When B20 manganese monosilicide in P2_13 is calculated with PBEsol, the volume of the unit cell is 90.13 Å³, the number of atoms in the cell is 8 and the volume per atom is 11.27 Å³.